Calculated properties

crystal, symmetry, theory, remark, result
LiCuBeSiO4, I-4, r2SCAN+rVV10, -, volume 9.1 Å³/atom
Hf2Zr2O, "P-3m1, trigonal", HSE06, without LO-TO splitting, top optical phonon 429 cm-1
Sc5MgAs6, C2/m, r2SCAN, -, colour CIELAB (L*) 67; colour CIELAB (a*) 3; colour CIELAB (b*) -2; colour CIELAB (C*) 3
Au6GaGe, "P-1, triclinic", r2SCAN, -, volume 17.8 Å³/atom